First-principles data

| formula | space group | case | method | remark | result |
|---|---|---|---|---|---|
| orthorhombic Cs<sub>4</sub>Au<sub>2</sub>Cl (cesium gold chloride) | Fdd2 | - | r2SCAN | - | number of interstitial electrons per formula unit 0.20 |
| Bi2FeO5 | P1 | (1-10) surface | r2SCAN | may be polar | surface energy 0.51 J/m² |